Task: estimate the r2SCAN+rVV10 result for SrCa5Te6 (C2/m).
Answer: rate of change of the band gap with pressure -67.6 meV/GPa, calculated band-gap deformation potential dE_g/d ln V 2.75 eV, calculated slope of the minimum direct gap vs. ln(V/V<sub>0</sub>) 1.27 eV and bulk modulus of elasticity 40.7 GPa